Computed values

compound	symmetry	system	method	remark	result
N (elemental nitrogen)	Pa-3	-	r2SCAN+D3(BJ)	-	volume 20 Å³/atom
IrGa5	I4/mcm	-	r²SCAN	-	first-neighbor distance r(Ir–Ga) 2.39 Å
Hf2AgCu	P4mm	-	PET-MAD-S 1.6 (machine-learned potential)	-	volume 18 Å³/atom
La3IrPt2	C2/m	-	r²SCAN	-	Fermi-level density of states 0.55 per eV per atom
TiWSi2O8	Imm2	-	SOGGA	-	D(E) averaged from about 0.4 eV below to about 0.4 eV above EF 0.339 states/eV per atom; spin polarization around the Fermi energy 16.75 %; largest single-site spin moment (m_max) 0.233 Bohr magnetons
Cs3ZnH5	I4/mcm	indium replacing zinc, μi fixed by the host's decomposition phases	r2SCAN with HSE06 band edges	further charges may be stable	formation energy for EF in the middle of the band gap 1.15 eV
Mn3Cr2Ge3O12	Ia-3d	-	r2SCAN+U	-	single-crystal elastic constant C11 251 GPa; single-crystal elastic constant C12 100 GPa; single-crystal elastic constant C44 63.2 GPa
Ba3Zr2O7	I4/mmm	-	r²SCAN	-	shear modulus 70 GPa; modulus of elasticity 179 GPa